{"compound": "orthorhombic In3 Pd2 Pt1 Zn3 Zr3", "space_group": "Imm2, No. 44", "method": "r2SCAN", "mean interatomic distance between palladium and its 8 nearest neighbouring atoms [Å]": 2.854}